Compound, Symmetry, Case, Method, Work function [eV]
orthorhombic BeCoW(013) surface, "Imma, no. 74", -, r2SCAN, 4.56
cubic AgAuTiMg(110) surface, "F-43m, no. 216", 4.6-Å-thick slab, GAM, 3.93
Zr4Re2N, Fd-3m, (100) surface, r2SCAN, 3.40
ZrTiCu, -, "(110) film, about 9 Å thick, with Au for the outermost Cu", PBEsol, 4.09
D019 InTi3(30-31) surface, "P63/mmc, no. 194", -, r2SCAN, 4.18
hexagonal CuNiSrSi(11-20) surface, "P-6m2, no. 187", 6.1-Å-thick slab, HSE06, 3.19
monoclinic NiRhY4(001) surface, "C2/c, no. 15", 10.1-Å-thick slab, HSE06, 2.92
tetragonal BiYBa(100) surface, "I4/mmm, no. 139", 7.3-Å-thick slab, LDA, 2.07